{"formula": "ErMn2", "sg": "P63/mmc", "xc": "r2SCAN", "largest spin moment within a sphere without 4f moments [μB]": 3.83, "best other order less best altermagnet [meV per magnetic atom]": -57}